crystal  space group  theory  result
Ba2BiMnSe5 (barium bismuth manganese selenide)  Cmc21  r2SCAN+rVV10  saturation magnetic polarisation J_s 0.18 T; DOS spin polarization at E_F 100 %
intermetallic LaYFe10  Pmmm  DFT (r2SCAN)  saturation magnetic polarisation J_s 1.55 T; DOS spin polarization at E_F -62 %
MgTiMo(PO4)3  R3c  r2SCAN+U  saturation magnetic polarisation J_s 0.16 T
intermetallic Mn2RhCu  Pmm2  DFT (r2SCAN)  saturation magnetic polarisation J_s 0.004 T; DOS spin polarization at E_F 7 %
C22H34Co2N2O20  P-1  r2SCAN+rVV10  saturation magnetic polarisation J_s 0.10 T
intermetallic BaSr6Mg  Amm2  DFT (r2SCAN)  saturation magnetic polarisation J_s 0.004 T; DOS spin polarization at E_F -8 %
TlMnCrO6  C2  r2SCAN+U  saturation magnetic polarisation J_s 0.47 T
CoNi7Cu4  P-3m1  DFT (r2SCAN)  saturation magnetic polarisation J_s 0.55 T; DOS spin polarization at E_F -68 %
K2Mn3(AsO4)3  C2/c  r2SCAN+U  saturation magnetic polarisation J_s 0.40 T; DOS spin polarization at E_F 100 %
BaPuN2  P63/mmc  DFT (r2SCAN)  saturation magnetic polarisation J_s 0.65 T; DOS spin polarization at E_F 100 %
Ti2NiIr2AuAl2  P-4m2  DFT (r2SCAN)  saturation magnetic polarisation J_s 0.10 T; DOS spin polarization at E_F 37 %
BaLaF6 (barium lanthanum fluoride)  P-1  DFT (r2SCAN)  saturation magnetic polarisation J_s 0.091 T